DFT results

According to HSE06 + spin-orbit coupling, n-type carriers in orthorhombic Ta₂ZnO₆ (Imm2, orthorhombic) has a (S²σ/τ)_max at T = 300 K of 22 ×10¹⁰ W/(m K² s), a (S²σ/τ)_max at T = 600 K of 45 ×10¹⁰ W/(m K² s) and a (S²σ/τ)_max at T = 900 K of 64 ×10¹⁰ W/(m K² s).

According to r²SCAN + spin-orbit coupling, holes in Ag2In2SiSe6 (Cc) (remark: The undoped crystal's own electrons and holes change the coefficient by 10 μV/K or more up to 10¹⁸ per cm³ at 900 K, and the second set's often at heavier doping and lower temperature too. Those values hang on the gap, and on giving electrons and holes the same relaxation time. r2SCAN usually makes a gap too narrow. HSE06 gives these bands a gap of 1.41 eV) has a peak thermoelectric power factor per relaxation time at 300 K for a thermopower magnitude of 100 μV/K or more of 5.4 ×10¹⁰ W/(m K² s).

At the r²SCAN + spin-orbit coupling level, hole-type charge carriers in hexagonal Pt₂Si (remark: The undoped crystal's own electrons and holes change the coefficient by 10 μV/K or more up to 10²¹ per cm³ at 300 K, up to 10²¹ at 600 K and up to 10²¹ at 900 K, and the second set's often at heavier doping and lower temperature too. Those values hang on the overlap, and on giving electrons and holes the same relaxation time. HSE06 gives these bands no gap) shows a (S²σ/τ)_max at T = 300 K of 1.4 ×10¹⁰ W/(m K² s), a (S²σ/τ)_max at T = 600 K of 5.4 ×10¹⁰ W/(m K² s) and a (S²σ/τ)_max at T = 900 K of 9.8 ×10¹⁰ W/(m K² s).

According to r²SCAN + spin-orbit coupling, n-type carriers in orthorhombic SnAg₂SiS₄ (Pmn2₁, orthorhombic) has a (S²σ/τ)_max at T = 300 K of 11 ×10¹⁰ W/(m K² s), a (S²σ/τ)_max at T = 600 K of 24 ×10¹⁰ W/(m K² s) and a (S²σ/τ)_max at T = 900 K of 35 ×10¹⁰ W/(m K² s).

At the r²SCAN + spin-orbit coupling level, hole-type charge carriers in rhombohedral Lu₂O₃ (R3̄c, rhombohedral) shows a (S²σ/τ)_max at T = 300 K of 9.1 ×10¹⁰ W/(m K² s), a (S²σ/τ)_max at T = 600 K of 17 ×10¹⁰ W/(m K² s) and a (S²σ/τ)_max at T = 900 K of 19 ×10¹⁰ W/(m K² s).

According to HSE06 + spin-orbit coupling, hole-type charge carriers in orthorhombic CuCsO (Cmcm, orthorhombic) has a peak thermoelectric power factor per relaxation time at 300 K for a thermopower magnitude of 100 μV/K or more of 17 ×10¹⁰ W/(m K² s).

At the HSE06 + spin-orbit coupling level, hole-type charge carriers in orthorhombic KClO₄ (remark: The holes are so heavy that they may hop rather than move in bands, which the calculation assumes) shows a (S²σ/τ)_max at T = 600 K of 9.1 ×10¹⁰ W/(m K² s).

At the r²SCAN + spin-orbit coupling level, hole-type charge carriers in orthorhombic HgOHF (P2₁2₁2₁, orthorhombic) shows a (S²σ/τ)_max at T = 300 K of 13 ×10¹⁰ W/(m K² s), a (S²σ/τ)_max at T = 600 K of 29 ×10¹⁰ W/(m K² s) and a (S²σ/τ)_max at T = 900 K of 35 ×10¹⁰ W/(m K² s).